Crystal, Theory, Remark, Wetting angle θ [deg]
vanadium(110) in contact with lanthanum scandate (010), r2SCAN+rVV10, this method failed a lab check: a work of adhesion's change between two substrates, 102